Computed values

Task: estimate the r2SCAN+rVV10 result for trigonal SrSnGe (P3̄m1, no. 164).
Answer: shear modulus 29 GPa and Young's modulus 72 GPa